Calculated properties

Cs3TeO4F (space group P-43m, No. 215) | PBEsol | lowest optical phonon at the zone centre (negative if imaginary) 30.45 cm⁻¹
TaWMoC3 (space group R3) | PET-OMAD-S (machine-learned potential) | lowest optical phonon at the zone centre (negative if imaginary) 202.8 cm⁻¹
Pb2PtSeS2 (space group C2/c, No. 15) | PBEsol | lowest optical phonon at the zone centre (negative if imaginary) -227.6 cm⁻¹
TaMo8 (space group I4/mmm, No. 139) | EAM (force field) | lowest optical phonon at the zone centre (negative if imaginary) 112.6 cm⁻¹
InAl2P3 (space group I-4m2), at 6 GPa | PBEsol | lowest optical phonon at the zone centre (negative if imaginary) 74.70 cm⁻¹ | mean lattice thermal conductivity at 300 K 24.08 W/(m K) | lattice thermal conductivity across the c axis at 300 K 28.18 W/(m K) | mean lattice thermal conductivity at 300 K with a single isotope of each element 24.12 W/(m K)
Cs2SrMg2S4 (space group C2/m) | r2SCAN+D3(BJ)-ATM | lowest optical phonon at the zone centre (negative if imaginary) 41.09 cm⁻¹ | mean electronic relative permittivity 3.664 | long-wavelength refractive index (mean over directions) 1.914
KCuGaBO4 (space group I-4, No. 82) | HSE06 | lowest optical phonon at the zone centre (negative if imaginary) 72.71 cm⁻¹
BaSr2RhO5 (space group Immm, No. 71) | SevenNet-0 (machine-learned potential) | lowest optical phonon at the zone centre (negative if imaginary) 52.48 cm⁻¹
MgCd2HgSe4 (space group P3m1, No. 156) | PET-MAD-S 1.6+D3(BJ) (machine-learned potential) | lowest optical phonon at the zone centre (negative if imaginary) 25.46 cm⁻¹ | mean lattice thermal conductivity at 300 K 1.604 W/(m K) | lattice thermal conductivity across the c axis at 300 K 1.993 W/(m K) | lattice thermal conductivity along the c axis at 300 K 0.827 W/(m K) | mean lattice thermal conductivity at 300 K with a single isotope of each element 1.647 W/(m K)
RaBaSe2 (space group R-3m, No. 166) | PET-MAD-S 1.6 (machine-learned potential) | lowest optical phonon at the zone centre (negative if imaginary) 64.21 cm⁻¹
Nb5Mo (space group Cmmm, No. 65), -2.4% uniaxial strain along [010] | PBEsol | lowest optical phonon at the zone centre (negative if imaginary) 125.5 cm⁻¹
IrNiSi4 (space group R-3m, No. 166) | HSE06 | lowest optical phonon at the zone centre (negative if imaginary) 81.73 cm⁻¹